First-principles data

Sn4CuAu2Co [P3m1, no. 156], (11-20) slab, film 10.3 angstroms in thickness
functional: r2SCAN meta-GGA
mean distance to the nearest neighbour: 2.600 Å
distance between the film's outermost nuclei: 8.645 Å
shortest distance between two atoms: 2.455 Å

AlB3N3As [Cm, no. 8], constrained to the AlB3N3P lattice
functional: r2SCAN meta-GGA
mean distance to the nearest neighbour: 1.568 Å
mean distance from the As site to its 3 nearest neighbours: 1.967 Å